Simulation summary

- CaV₂O₄ (#14): r2SCAN+U conduction-band effective mass 9.60 m0
- K2LiUTe4 (P2/m): r2SCAN+rVV10 conduction-band effective mass 3.30 m0
- Ba₃MgRhO₆ (#167): r2SCAN conduction-band effective mass 5.50 m0
- AuSbO2 (C2/m): LDA conduction-band effective mass 1.04 m0
- NaMg4P3 (R-3m): r2SCAN conduction-band effective mass 0.40 m0
- AuPO4 (I-4): r2SCAN (remark: doubtful: two programs disagree under PBEsol) conduction-band effective mass 3.46 m0
- Rb₂AgCoCl₆ (#164): WC conduction-band effective mass 1.78 m0
- magnesium tantalate (#136), -4.5% equibiaxial strain in (001): r2SCAN (remark: doubtful) conduction-band effective mass 1.35 m0
- Cu₂CoGeSe₄ (#82): r2SCAN conduction-band effective mass 0.52 m0
- lithium thioindate (#31): HSE06 conduction-band effective mass 0.30 m0
- phosphorus trichloride (#2): rVV10 conduction-band effective mass 0.99 m0
- C₁₄H₁₄Br₄O₅ (#2): r2SCAN+rVV10 conduction-band effective mass 8.00 m0
- ordered Al₀.₅Ga₀.₅Te (#8): r2SCAN+D3(BJ) (remark: doubtful) conduction-band effective mass 0.28 m0
- NaCa₂PbCl₈ (#10): r2SCAN+rVV10 conduction-band effective mass 8.00 m0
- RbIBr6 (R-3m): HLE16 (remark: doubtful) conduction-band effective mass 0.25 m0
- C₂₈H₃₀O₂S₂ (#2), pressurized to 1.5 GPa: HSE06+D3(BJ) conduction-band effective mass 1.49 m0
- CdZn₅S₃Se₃ (#156): HLE17 conduction-band effective mass 0.20 m0
- double perovskite LiLa₂TaO₆, pressurized to 3 GPa: vdW-DF-C09 conduction-band effective mass 2.05 m0
- Cu3VSe3Te (R3m): r2SCAN conduction-band effective mass 1.61 m0
- GdCoH3 (Cmcm): r2SCAN conduction-band effective mass 0.61 m0
- ordered In₀.₂Ga₀.₆Al₀.₂Sb (#8): r2SCAN conduction-band effective mass 0.03 m0
- PdCrF₆ (#2): r2SCAN+U conduction-band effective mass 38.00 m0
- lithium molybdate (#227): PBEsol conduction-band effective mass 2.27 m0
- HfSnS₃Se (#6): HSE06+D3(BJ) conduction-band effective mass 0.36 m0
- Cs₂RbAlSb₂ (#72): r2SCAN+rVV10 conduction-band effective mass 0.21 m0
- Cs₂KCoH₆ (#225): r2SCAN+SOC conduction-band effective mass 1.08 m0
- VOBrCl (#5): r2SCAN+U+rVV10 conduction-band effective mass 2.10 m0
- Sr2NI (R-3m): PBEsol conduction-band effective mass 0.48 m0
- C₁₆H₂₃N₃O₅ (#1): r2SCAN+rVV10 conduction-band effective mass 6.70 m0
- CrSb₂S₄Br (#12): r2SCAN+rVV10 conduction-band effective mass 1.40 m0
- sodium disulfide (#64), shear strain of +2.25% between the [100] and [010] directions: HSE06 conduction-band effective mass 0.62 m0
- LiPr2RuO6 (P21/c): r2SCAN conduction-band effective mass 3.00 m0